Simulation summary

When CuAu-ordered InAlAs2 [P-4m2] is calculated with r2SCAN+rVV10, the highest mode slope is 5.1 cm-1/GPa, the highest mode Gruneisen parameter is 0.99, the least Gruneisen parameter of modes from 50 cm-1 is -1.6 and the bulk modulus is 69 GPa.
When Ag$_3$BO$_3$ [No. 167] is calculated with HSE06, the calculated band gap is 2.2 eV.